Computed values

D019 PuGa₃ | DFT (r2SCAN) | volume: 19.5 Å³/atom
Rb2NaZrOF5 in I4mm | hybrid DFT (HSE06) | volume: 16.9 Å³/atom